Calculated properties

Formula & Space group & Method & Volume of the unit cell (Z = 1) [Å³] \\
\hline
tetragonal TiNbPt₆ & P4/mmm & r2SCAN & 123.1 \\